DFT results

At the r2SCAN with HSE06 band edges level, Sr2Bi2O7 (Imma) shows a p-type doping limit above the VBM of 1.43 eV and an n-type doping limit below the CBM of -1.45 eV. According to r2SCAN with HSE06 band edges, BiO2 (bismuth dioxide) (C2/c) has a p-type doping limit above the VBM of 0.86 eV and an n-type doping limit below the CBM of -0.07 eV. According to r2SCAN+rVV10 with HSE06 band edges, Ba2HfSe2S2 (I4/mmm) (remark: only lower bounds) has a p-type doping limit above the VBM of 0.08 eV and an n-type doping limit below the CBM of -1.47 eV. According to r2SCAN+rVV10 with HSE06 band edges, CaAl2Si2-type BaCd2As2 has a p-type doping limit above the VBM of -0.57 eV and an n-type doping limit below the CBM of -0.28 eV. At the r2SCAN with HSE06 band edges level, BiScO4 (Cmmm) shows a p-type doping limit above the VBM of 1.36 eV and an n-type doping limit below the CBM of -0.52 eV. According to r2SCAN+rVV10 with HSE06 band edges, SrCa2BiN (P4/mmm) has a p-type doping limit above the VBM of -0.33 eV and an n-type doping limit below the CBM of -0.94 eV. At the r2SCAN+rVV10 with HSE06 band edges level, TlDySe2 (R-3m) shows a p-type doping limit above the VBM of -1.09 eV and an n-type doping limit below the CBM of 0.64 eV. At the r2SCAN with HSE06 band edges level, ZrTiO4 (zirconium titanate) (P2/c) (remark: only lower bounds) shows a p-type doping limit above the VBM of 1.37 eV and an n-type doping limit below the CBM of -0.02 eV. According to r2SCAN with HSE06 band edges, SrP2 (P21/c) (remark: only lower bounds) has a p-type doping limit above the VBM of -0.41 eV. At the r2SCAN+rVV10 with HSE06 band edges level, Mg2BrCl3 (R-3m) shows a p-type doping limit above the VBM of 0.81 eV and an n-type doping limit below the CBM of 0.89 eV. According to r2SCAN+rVV10 with HSE06 band edges, PtS2 (platinum disulfide) (R-3m) has a p-type doping limit above the VBM of -0.73 eV and an n-type doping limit below the CBM of -0.68 eV.